Calculated properties

crystal  symmetry  theory  volume of the conventional unit cell [Å³]  number of atoms in the cell
orthorhombic NiPtCu₃  #44  SevenNet-l3i5 (machine-learned potential)  125.1  10